DFT results

When monoclinic CePmCl₅ (space group P2₁/m) is calculated with r²SCAN+U, the electron effective mass m_n* (density of states) is 11 m_e, the 300 K effective density of conduction-band states N_C is 9.7e+20 per cm³, the ΔE to next CB (same spin) is 0.00 eV, the energy separation to the opposite-spin conduction band minimum is 0.17 eV, the hole effective mass is 6.2 m_e and the hole DOS mass m_dh is 6.3 m_e.
When KTl2BS3 (space group P21/m) is calculated with r²SCAN+rVV10, the electron effective mass m_n* (density of states) is 0.95 m_e, the 300 K effective density of conduction-band states N_C is 2.3e+19 per cm³, the gap to the next-higher conduction band is 0.40 eV, the hole effective mass is 0.66 m_e, the hole DOS mass m_dh is 1.2 m_e and the hole effective density of states (Nv) at 300 K is 3.4e+19 per cm³.
We ran r2SCAN on monoclinic CaCuAs₂O₇ (space group P2₁/c) and found that its electron effective mass m_n* (density of states) is 20 m_e, its 300 K effective density of conduction-band states N_C is 2.3e+21 per cm³, its ΔE to next CB (same spin) is 0.00 eV, its hole effective mass is 21 m_e, its hole DOS mass m_dh is 13 m_e and its hole effective density of states (Nv) at 300 K is 1.2e+21 per cm³.
When monoclinic Ba₂Cd₂Sb₃ (space group C2/m) is calculated with r²SCAN+rVV10, the electron effective mass m_n* (density of states) is 0.51 m_e, the 300 K effective density of conduction-band states N_C is 9.1e+18 per cm³, the gap to the next-higher conduction band is 0.27 eV, the hole effective mass is 0.33 m_e, the hole DOS mass m_dh is 0.81 m_e and the hole effective density of states (Nv) at 300 K is 1.8e+19 per cm³.
When C14H14BrNO3 (space group P-1) is calculated with r²SCAN+rVV10, the electron effective mass m_n* (density of states) is 7.2 m_e, the 300 K effective density of conduction-band states N_C is 4.8e+20 per cm³, the gap to the next-higher conduction band is 0.12 eV, the hole effective mass is 15 m_e, the hole DOS mass m_dh is 14 m_e and the hole effective density of states (Nv) at 300 K is 1.3e+21 per cm³.
We ran r²SCAN+U on orthorhombic CrHPO₃·2H₂O (space group P2₁2₁2₁) and found that its electron effective mass m_n* (density of states) is 8.1 m_e, its 300 K effective density of conduction-band states N_C is 5.8e+20 per cm³, its ΔE to next CB (same spin) is 0.18 eV, its hole DOS mass m_dh is 34 m_e, its hole effective density of states (Nv) at 300 K is 5.1e+21 per cm³ and its energy separation to the next valence band of the same spin is 0.00 eV.
When monoclinic Rb₅KO₃ (space group P2/m) is calculated with r²SCAN+rVV10, the electron effective mass m_n* (density of states) is 0.37 m_e, the 300 K effective density of conduction-band states N_C is 5.7e+18 per cm³, the gap to the next-higher conduction band is 0.80 eV, the hole effective mass is 5.2 m_e, the hole DOS mass m_dh is 6.1 m_e and the hole effective density of states (Nv) at 300 K is 3.8e+20 per cm³.
We ran r²SCAN+rVV10 on tetragonal K₅CoPoO₂ (space group P4/mmm) and found that its electron effective mass m_n* (density of states) is 1.4 m_e, its 300 K effective density of conduction-band states N_C is 4e+19 per cm³, its ΔE to next CB (same spin) is 0.00 eV, its hole effective mass is 23 m_e, its hole DOS mass m_dh is 11 m_e and its hole effective density of states (Nv) at 300 K is 9.3e+20 per cm³.
When rhombohedral FrSr₂AtO₆ (space group R3) is calculated with r2SCAN, the electron effective mass m_n* (density of states) is 0.88 m_e, the 300 K effective density of conduction-band states N_C is 2.1e+19 per cm³, the gap to the next-higher conduction band is 3.82 eV, the hole effective mass is 15 m_e, the hole DOS mass m_dh is 14 m_e and the hole effective density of states (Nv) at 300 K is 1.4e+21 per cm³.
When Ba2Mg7F18 (space group P-1) is calculated with r2SCAN, the electron effective mass m_n* (density of states) is 0.51 m_e, the 300 K effective density of conduction-band states N_C is 9.2e+18 per cm³, the gap to the next-higher conduction band is 1.48 eV, the hole effective mass is 30 m_e, the hole DOS mass m_dh is 25 m_e and the hole effective density of states (Nv) at 300 K is 3.1e+21 per cm³.
We ran r²SCAN+rVV10 on CsCrP2OS6 (space group C2) and found that its electron effective mass m_n* (density of states) is 5.8 m_e, its 300 K effective density of conduction-band states N_C is 3.5e+20 per cm³, its ΔE to next CB (same spin) is 1.01 eV, its energy separation to the opposite-spin conduction band minimum is 1.29 eV, its hole effective mass is 2.2 m_e and its hole DOS mass m_dh is 2.1 m_e.
When CoSn2O5 (space group Cmcm) is calculated with r²SCAN+U, the electron effective mass m_n* (density of states) is 0.29 m_e, the 300 K effective density of conduction-band states N_C is 3.8e+18 per cm³, the ΔE to next CB (same spin) is 2.02 eV, the hole effective mass is 5.2 m_e, the hole DOS mass m_dh is 8.8 m_e and the hole effective density of states (Nv) at 300 K is 6.6e+20 per cm³.
When KBrCl (space group C2/m) is calculated with r²SCAN+rVV10, the electron effective mass m_n* (density of states) is 3.7 m_e, the 300 K effective density of conduction-band states N_C is 1.8e+20 per cm³, the gap to the next-higher conduction band is 2.65 eV, the hole effective mass is 3.4 m_e, the hole DOS mass m_dh is 8.1 m_e and the hole effective density of states (Nv) at 300 K is 5.8e+20 per cm³.
We ran r²SCAN+rVV10 on tetragonal K₄OBr₂ (space group I4/mmm) and found that its electron effective mass m_n* (density of states) is 0.42 m_e, its 300 K effective density of conduction-band states N_C is 6.8e+18 per cm³, its gap to the next-higher conduction band is 1.70 eV, its hole effective mass is 1.8 m_e, its hole DOS mass m_dh is 6.4 m_e and its hole effective density of states (Nv) at 300 K is 4.1e+20 per cm³.
When tetragonal Li₂AgAsO₄ (space group I4̄2m) is calculated with r2SCAN, the electron effective mass m_n* (density of states) is 0.40 m_e, the 300 K effective density of conduction-band states N_C is 6.3e+18 per cm³, the gap to the next-higher conduction band is 4.11 eV, the hole effective mass is 2.1 m_e, the hole DOS mass m_dh is 6.5 m_e and the hole effective density of states (Nv) at 300 K is 4.2e+20 per cm³.
When monoclinic KCu₂IBr₂ (space group P2₁/m) is calculated with r²SCAN+rVV10, the electron effective mass m_n* (density of states) is 0.37 m_e, the 300 K effective density of conduction-band states N_C is 5.5e+18 per cm³, the gap to the next-higher conduction band is 1.13 eV, the hole effective mass is 3.5 m_e, the hole DOS mass m_dh is 3.6 m_e and the hole effective density of states (Nv) at 300 K is 1.7e+20 per cm³.
We ran r²SCAN+rVV10 on Rb3BAsP (space group Cc) and found that its electron effective mass m_n* (density of states) is 0.65 m_e, its 300 K effective density of conduction-band states N_C is 1.3e+19 per cm³, its gap to the next-higher conduction band is 0.40 eV, its hole effective mass is 2.5 m_e, its hole DOS mass m_dh is 3.7 m_e and its hole effective density of states (Nv) at 300 K is 1.8e+20 per cm³.
When rhombohedral CsK₂Ag₃Sb₂ (space group R3̄m) is calculated with r²SCAN+rVV10, the electron effective mass m_n* (density of states) is 0.30 m_e, the 300 K effective density of conduction-band states N_C is 4.2e+18 per cm³, the gap to the next-higher conduction band is 0.81 eV, the hole effective mass is 0.68 m_e, the hole DOS mass m_dh is 2.6 m_e and the hole effective density of states (Nv) at 300 K is 1.1e+20 per cm³.
When Bi2MnInO6 (space group P1) is calculated with r²SCAN+U, the electron effective mass m_n* (density of states) is 1.6 m_e, the 300 K effective density of conduction-band states N_C is 5e+19 per cm³, the ΔE to next CB (same spin) is 1.70 eV, the energy separation to the opposite-spin conduction band minimum is 1.18 eV, the hole effective mass is 1.9 m_e and the hole DOS mass m_dh is 1.5 m_e.
When tetragonal Rb₂LaNb₂O₇Cl (space group P4/mmm) is calculated with r2SCAN, the electron effective mass m_n* (density of states) is 1.2 m_e, the 300 K effective density of conduction-band states N_C is 3.2e+19 per cm³, the gap to the next-higher conduction band is 0.03 eV, the hole effective mass is 2.5 m_e, the hole DOS mass m_dh is 9.4 m_e and the hole effective density of states (Nv) at 300 K is 7.2e+20 per cm³.
When tetragonal PaCl₄ (space group I4₁/amd) is calculated with r²SCAN+rVV10, the electron effective mass m_n* (density of states) is 13 m_e, the 300 K effective density of conduction-band states N_C is 1.1e+21 per cm³, the ΔE to next CB (same spin) is 0.11 eV, the hole DOS mass m_dh is 23 m_e, the hole effective density of states (Nv) at 300 K is 2.8e+21 per cm³ and the energy separation to the next valence band of the same spin is 2.19 eV.
We ran r²SCAN+rVV10 on monoclinic Cs₃NdPm₂S₆ (space group C2/m) and found that its electron effective mass m_n* (density of states) is 1.2 m_e, its 300 K effective density of conduction-band states N_C is 3.3e+19 per cm³, its gap to the next-higher conduction band is 0.53 eV, its hole effective mass is 1.1 m_e, its hole DOS mass m_dh is 2.0 m_e and its hole effective density of states (Nv) at 300 K is 6.9e+19 per cm³.
We ran r²SCAN+U on trigonal CsKWF₆ (space group P3̄1c) and found that its electron effective mass m_n* (density of states) is 12 m_e, its 300 K effective density of conduction-band states N_C is 9.9e+20 per cm³, its ΔE to next CB (same spin) is 0.00 eV, its energy separation to the opposite-spin conduction band minimum is 0.95 eV, its hole DOS mass m_dh is 24 m_e and its hole effective density of states (Nv) at 300 K is 2.9e+21 per cm³.
When RaEuHfZrO6 (space group F-43m) is calculated with r2SCAN, the electron effective mass m_n* (density of states) is 0.81 m_e, the 300 K effective density of conduction-band states N_C is 1.8e+19 per cm³, the ΔE to next CB (same spin) is 0.00 eV, the energy separation to the opposite-spin conduction band minimum is 0.11 eV, the hole effective mass is 31 m_e and the hole DOS mass m_dh is 28 m_e.